Formula  Symmetry  Case  Method  Surface electron affinity [eV]
Rb$_{2}$PtAs$_{2}$(100) surface  Cmcm, #63  13.2 Å film  DFT-HSE06  1.81